Crystal; Symmetry; Theory; Result
tetragonal Fe2MnV3; No. 123; r2SCAN meta-GGA; "plasma frequency ωp 4.37 eV; root-mean-square Fermi velocity 4.65 ×10⁵ m/s; electrical resistivity times electron MFP 12.7 ×10⁻¹⁶ Ω m²; ωp,min 4.16 eV; maximum plasma energy ħω_p 4.48 eV; product of bulk resistivity and mean free path (ρ0λ) along the optimal axis 12.2 ×10⁻¹⁶ Ω m²"
monoclinic SSe2Y4Zn; No. 10; r2SCAN meta-GGA; "plasma frequency ωp 2.73 eV; root-mean-square Fermi velocity 4.57 ×10⁵ m/s; electrical resistivity times electron MFP 31.7 ×10⁻¹⁶ Ω m²; ωp,min 2.46 eV; maximum plasma energy ħω_p 3.04 eV; product of bulk resistivity and mean free path (ρ0λ) along the optimal axis 26.9 ×10⁻¹⁶ Ω m²"
orthorhombic Ag2GaSnSr; No. 44; r2SCAN meta-GGA; "plasma frequency ωp 4.61 eV; root-mean-square Fermi velocity 6.20 ×10⁵ m/s; electrical resistivity times electron MFP 16.6 ×10⁻¹⁶ Ω m²; ωp,min 4.06 eV; maximum plasma energy ħω_p 4.87 eV; product of bulk resistivity and mean free path (ρ0λ) along the optimal axis 16.2 ×10⁻¹⁶ Ω m²"
orthorhombic FeLa2O5; No. 62; r2SCAN+U; "plasma frequency ωp 0.44 eV; root-mean-square Fermi velocity 1.15 ×10⁵ m/s; electrical resistivity times electron MFP 347 ×10⁻¹⁶ Ω m²; ωp,min 0.16 eV; maximum plasma energy ħω_p 0.61 eV; product of bulk resistivity and mean free path (ρ0λ) along the optimal axis 215 ×10⁻¹⁶ Ω m²"
rhombohedral Al2BrSr2; No. 166; r2SCAN+rVV10; "plasma frequency ωp 2.24 eV; root-mean-square Fermi velocity 4.06 ×10⁵ m/s; electrical resistivity times electron MFP 40.6 ×10⁻¹⁶ Ω m²; ωp,min 1.49 eV; maximum plasma energy ħω_p 2.53 eV; product of bulk resistivity and mean free path (ρ0λ) along the optimal axis 31.9 ×10⁻¹⁶ Ω m²"
rhombohedral niobium gallium carbide; No. 166; r2SCAN meta-GGA; "plasma frequency ωp 4.90 eV; root-mean-square Fermi velocity 5.44 ×10⁵ m/s; electrical resistivity times electron MFP 12.2 ×10⁻¹⁶ Ω m²; ωp,min 4.83 eV; maximum plasma energy ħω_p 4.93 eV; product of bulk resistivity and mean free path (ρ0λ) along the optimal axis 12.0 ×10⁻¹⁶ Ω m²"
cubic Fe4TaY; No. 216; r2SCAN meta-GGA; "plasma frequency ωp 3.63 eV; root-mean-square Fermi velocity 3.60 ×10⁵ m/s; electrical resistivity times electron MFP 14.1 ×10⁻¹⁶ Ω m²; current spin polarization 23 %"
monoclinic BNi4P; No. 15; r2SCAN meta-GGA; "plasma frequency ωp 4.06 eV; root-mean-square Fermi velocity 3.56 ×10⁵ m/s; electrical resistivity times electron MFP 11.1 ×10⁻¹⁶ Ω m²; ωp,min 3.73 eV; maximum plasma energy ħω_p 4.57 eV; product of bulk resistivity and mean free path (ρ0λ) along the optimal axis 8.30 ×10⁻¹⁶ Ω m²"